rhombohedral Ni2Zn3 [R-3m, No. 166] | r2SCAN | atomic volume: 12.0 A^3/atom
InGa3N4 [P-43m] | r2SCAN | bulk modulus: 179 GPa
tetragonal Y3Fe4B4C3 [I4/mmm, No. 139] | PBEsol | lattice constant a: 3.465 angstrom | cell length c: 26.64 angstrom
orthorhombic Pb4CdTeS4 [Immm, No. 71] | r2SCAN (remark: doubtful) | average electron effective mass: 0.21 m_0